First-principles data

| formula | space group | case | method | remark | result |
|---|---|---|---|---|---|
| monoclinic copper gallium manganese selenide Cu<sub>2</sub>GaMnSe<sub>4</sub> | #5 | - | PBEsol | - | density ρ 5.524 g/cc; mean nearest-neighbour distance 2.389 Å |
| orthorhombic ZrSbSe | #62 | - | r2SCAN | - | density ρ 7.19 g/cc; energy above the convex hull of competing phases 184 meV/atom; cohesive energy E<sub>c</sub> 4.51 eV atom⁻¹; density of states at the Fermi level 0.57 per eV per atom |
| orthorhombic TlIn<sub>16</sub>Se<sub>7</sub>S<sub>16</sub> | #25 | NM calculation | HSEsol | - | density ρ 4.30 g/cc |
| amorphous Hf56Sc44 oxynitride with 6% N | - | - | r²SCAN+rVV10 | a learned potential made the glass | density ρ 7.297 g/cc; Young modulus 155.349 GPa; mean cationic coordination number ⟨CN⟩ 6.186; average nearest-neighbor bond length 2.116 Å; formation energy per atom -3.630 eV atom⁻¹ |
| cubic titanium manganese oxide Ti<sub>3</sub>Mn<sub>3</sub>O | #227 | - | r2SCAN | - | density ρ 6.05 g/cc; cohesive energy E<sub>c</sub> 4.70 eV atom⁻¹; density of states at the Fermi level 0.71 per eV per atom |
| cubic cesium cobalt oxide Cs<sub>7</sub>Co<sub>7</sub>O<sub>16</sub> | #215 | - | r²SCAN+U | - | density ρ 4.39 g/cc; energy above the convex hull of competing phases 121 meV/atom |
| hexagonal hafnium chromium carbide HfCrC | #189 | - | r2SCAN | - | density ρ 11.5 g/cc |
| Bi3Te4 | R-3m | - | r²SCAN+D4 | - | density ρ 7.75 g/cc; energy above the convex hull of competing phases 70 meV/atom; density of states at the Fermi level 0.47 per eV per atom |
| amorphous Co<sub>51</sub>Fe<sub>23</sub>Nb<sub>15</sub>B<sub>11</sub> | - | - | r2SCAN | a learned potential made the glass | density ρ 8.311 g/cc; formation energy per atom 0.039 eV atom⁻¹ |
| tetragonal silver scandium molybdenum oxide AgScMoO<sub>5</sub> | #139 | - | r2SCAN | - | density ρ 3.92 g/cc; energy above the convex hull of competing phases 232 meV/atom; cohesive energy E<sub>c</sub> 5.44 eV atom⁻¹ |
| cubic silver thorium oxide Ag<sub>3</sub>ThO<sub>4</sub> | #223 | - | r2SCAN | - | density ρ 9.02 g/cc; energy above the convex hull of competing phases 383 meV/atom; cohesive energy E<sub>c</sub> 4.52 eV atom⁻¹; density of states at the Fermi level 0.30 per eV per atom |
| tetragonal Pd<sub>4</sub>Cu<sub>3</sub>Ga intermetallic | #139 | - | r2SCAN | - | density ρ 10.59 g/cc; mean nearest-neighbour distance 2.588 Å; a-axis length 4.244 Å; lattice constant c 11.95 Å; average nearest-neighbor distance at the 14-coordinate Ga site 2.767 Å |
| tetragonal scandium indium fluoride ScIn<sub>3</sub>F<sub>6</sub> | #87 | - | r2SCAN | - | density ρ 4.53 g/cc |
| amorphous Al55Si45 oxynitride with 28% N | - | - | a learned potential | - | density ρ 2.789 g/cc; number density (ρ<sub>N</sub>) 83.008 atoms/nm³; mean cationic coordination number 4.161 |
| Nb2Ag2Hg7Pb5S4 | P3m1 | - | r2SCAN | - | density ρ 10.28 g/cc; cohesive energy E<sub>c</sub> 2.73 eV atom⁻¹; density of states at the Fermi level 0.32 per eV per atom |
| hexagonal lanthanum palladium arsenide LaPdAs | #187 | - | r2SCAN | - | density ρ 7.872 g/cc; mean nearest-neighbour distance 2.768 Å; a-axis length 4.381 Å; lattice constant c 4.065 Å; average nearest-neighbor distance at the 12-coordinate La site 3.245 Å |